crystal	symmetry	theory	product of λ and the phonons' mean square energy [meV²]	logarithmic mean energy of the phonons that couple [meV]
YbCuSb2	P4/nmm	PBEsol	35	8.7
BaPb	Cmcm	PBEsol	14	6.6
HfCuSiAs	P4/nmm	PBEsol	145	22.3
LiMg6Ga	Amm2, #38	PBEsol	142	15.1
SrGa4	I4/mmm	PBEsol	72	11.4
CaGa2	P63/mmc, #194	PBEsol	44	16.0